r2SCAN predicts that monoclinic GaV₃O₉ (space group C2/c) has a Ga 4s electron count per atom (filled states) of 0.4, a Ga 4s-band center vs. VBM (occupied states) of -5.79 eV, a Ga 4p electron count per atom (filled states) of 0.7, a Ga 4p-band center vs. VBM (occupied states) of -3.91 eV, a V 3d electron count per atom (filled states) of 2.9 and a V 3d-band center vs. VBM (occupied states) of -3.20 eV.

r2SCAN+rVV10 gives Ba(OH)Cl·4H2O (space group P-1) an E above hull of 7 meV/atom, a cohesive energy of the solid of 3.84 eV per atom and a volumetric mass density of 2.57 g/cm³.

r2SCAN gives orthorhombic ZrTa₂C₂ (space group Immm) a zirconium electric field gradient (V_zz) of 12.2 ×10²¹ V/m², an EFG asymmetry parameter η at the Zr site of 0.09, an abs(C_Q) for Zr of 51.8 MHz, a highest Zr NQR frequency of 15.5 MHz, a tantalum electric field gradient (V_zz) of -31.5 ×10²¹ V/m² and an EFG asymmetry parameter η at the Ta site of 0.39.

HSE06 with spin–orbit coupling gives conduction electrons in rhombohedral SrHf(BO₃)₂ (space group R3̄) a maximum PF/τ at 300 K of 17 ×10¹⁰ W/(m K² s), a maximum PF/τ at 600 K of 32 ×10¹⁰ W/(m K² s) and a maximum PF/τ at 900 K of 35 ×10¹⁰ W/(m K² s).